Calculated properties

Crystal & Symmetry & Theory & Electron mass 5° off the [111] direction [m_e] & Electron mass 16° off the [01−1] direction [m_e] \\
\hline
Fe2Ti3V(PO4)6 & P1, triclinic & r2SCAN+U & 29 & 47 \\